[DFT (PBEsol)] tetragonal ZrSc2In in P4/mmm: unit cell volume = 89.11 Å³, number of formula units Z = 1
[DFT (PBEsol)] trigonal ordered Hf0.75Ti0.25Pd3 in P-3m1: conventional cell volume (16 atoms) = 243.8 Å³, volume per atom = 15.24 Å³
[r2SCAN meta-GGA] tetragonal Cr2HoGe2C in P4/mmm: volume of the conventional unit cell = 87.60 Å³, number of atoms in the cell = 6
[PET-OMat-S (machine-learned potential)] monoclinic SnPb in Cm: cell volume V (Z = 8) = 641.9 Å³, volume per atom = 40.12 Å³
[DFT (PBEsol)] rhombohedral SmKTe2 in R-3m: unit cell volume (hexagonal axes, 12 atoms) = 433.2 Å³
[CHGNet 0.3.0 (machine-learned potential)] hexagonal Co3Fe in P-6m2: unit cell volume = 43.50 Å³, number of formula units Z = 1
[r²SCAN+D3(BJ)-ATM] Zr2PdH2 in I4/mmm: volume of the unit cell (Z = 2) = 127.9 Å³
[PET-OMat-S (machine-learned potential)] Li2Mn3GaO8 in R-3m: unit cell volume (hexagonal axes, Z = 3) = 432.7 Å³
[r2SCAN meta-GGA] orthorhombic Fe4La2AsPN2 in Amm2: conventional cell volume (20 atoms) = 304.4 Å³
[r2SCAN meta-GGA] CrSi2-type TaGe2: volume of the unit cell = 144.3 Å³, number of atoms in the cell = 9, volume per atom = 16.03 Å³
[DFT (PBEsol)] hexagonal Al3RuHf2 in P63/mmc: volume of the unit cell (Z = 2) = 197.6 Å³
[vdW-DF-cx] monoclinic TiSe3 in P21/m: conventional cell volume (Z = 2) = 180.0 Å³
[HSEsol] LiIrNiGa in F-43m: cell volume (16 atoms) = 188.9 Å³
[HSE06 hybrid DFT] rhombohedral WY6O12 in R-3: unit cell volume (hexagonal axes) = 765.5 Å³, number of formula units Z = 3
[DFT (PBEsol)] Nb2NiSi2 in Immm: cell volume (10 atoms) = 139.7 Å³
[r2SCAN meta-GGA] Ba2In3Ga4Ge in P-4m2: unit cell volume (Z = 1) = 256.0 Å³, volume per atom = 25.60 Å³